First-principles data

Ag₂WS₄ (space group I4̄2m); r2SCAN+rVV10; volume of the unit cell (Z = 2) 335.3 Å³
Pd₈Pt₇SnF₄₈ (space group R3̄); r2SCAN0; conventional cell volume (hexagonal axes) 2536 Å³; number of formula units Z 3; volume per atom 13.21 Å³
Ca3GeSi2O9 (space group C2/c); r²SCAN; conventional cell volume (60 atoms) 811.8 Å³; volume per atom 13.53 Å³
CsReSiN4 (space group P-3m1); r2SCAN+rVV10; unit cell volume (14 atoms) 240.1 Å³
MgCu₂SnTe₄ (space group I4̄); PBE; volume of the unit cell (16 atoms) 493.0 Å³
SrHfF₆ (space group Fm3̄m); PBEsol; volume of the conventional unit cell (32 atoms) 681.8 Å³
RbCd(NO2)3 (space group R3); r²SCAN; conventional cell volume (hexagonal axes) 463.0 Å³; number of atoms in the cell 33
Li2SrSiO4 (space group P3121); MACE-MPA-0 (machine-learned potential); cell volume 281.7 Å³; number of atoms in the cell 24
LiZrNiIn (space group P4/nmm); vdW-DF; volume of the unit cell 145.3 Å³; number of formula units Z 2
Ru₂CuAl (space group Fm3̄m); GAM; cell volume (Z = 4) 213.7 Å³
TlPbSe₂ (space group Cmcm); r2SCAN+rVV10; unit cell volume 967.7 Å³; number of formula units Z 8
YGaO₃ (space group Pm3̄m); WC; volume of the unit cell (5 atoms) 56.12 Å³
RaFeO₃ (space group R3m); r2SCAN+U; unit cell volume (hexagonal axes, Z = 12) 831.6 Å³; volume per atom 13.86 Å³
CaTiF6 (space group C2/m); PBEsol; volume of the conventional unit cell (16 atoms) 278.3 Å³
Sn4GeS4Se6 (space group P3m1); rVV10; unit-cell volume 374.2 Å³; number of formula units Z 1
PtTa₂Se₇ (space group C2/m); r²SCAN; cell volume 947.2 Å³; number of atoms in the cell 40; volume per atom 23.68 Å³
Ga₃OCl₅ (space group P1̄); r2SCAN+rVV10; unit cell volume (Z = 2) 474.7 Å³
Ta₃VRh₄ (space group I4/mmm); HSE06; volume of the unit cell (16 atoms) 240.1 Å³
ScOI (space group Pmmn); r2SCAN+rVV10; unit cell volume (6 atoms) 138.1 Å³
TiMoCu₂ (space group P6̄m2); EAM (force field) (remark: doubtful: it relaxed to a cell whose proportions differ from the given one's by over 8%); unit cell volume (Z = 1) 60.42 Å³
C₅H₁₁NO₂ (space group Pnma); r2SCAN+rVV10; unit cell volume 567.0 Å³; number of atoms in the cell 76; volume per atom 7.460 Å³
HfSe2Cl2 (space group C2/m); HSE06+D3; volume of the unit cell (Z = 4) 468.4 Å³
LaGaSi (space group I4₁md); r2SCAN+rVV10; volume of the unit cell (12 atoms) 266.3 Å³
Cd₄In₆O₁₂Te (space group I4̄3m); SevenNet-0 (machine-learned potential); cell volume 963.8 Å³; number of atoms in the cell 46; volume per atom 20.95 Å³
ThTlTe₂Br (space group P2₁/m); PET-OMat-S (machine-learned potential); cell volume V 412.3 Å³; number of formula units Z 2
ZrNiRhSi2 (space group I-4m2); r²SCAN; unit cell volume (10 atoms) 143.9 Å³
MnI₂ (space group I4̄2d); r2SCAN+U; volume of the unit cell 502.8 Å³; number of atoms in the cell 12
YCoIn₅ (space group P4/mmm); PBEsol; cell volume (Z = 1) 149.3 Å³
Cd2Mg2SeS3 (space group C2); PET-MAD-S 1.6 (machine-learned potential); unit cell volume 396.2 Å³; number of atoms in the cell 16; volume per atom 24.76 Å³
Sr₂NiOsO₆ (space group P4/mmm); PBE; volume of the unit cell 123.3 Å³; number of formula units Z 1
Mg₅CdO₆ (space group P2/m); r²SCAN; volume of the unit cell 119.6 Å³; number of formula units Z 1
NdTiO2S (space group P4/mmm); MACE-MPA-0 (machine-learned potential); volume of the unit cell 75.54 Å³; number of atoms in the cell 5; volume per atom 15.11 Å³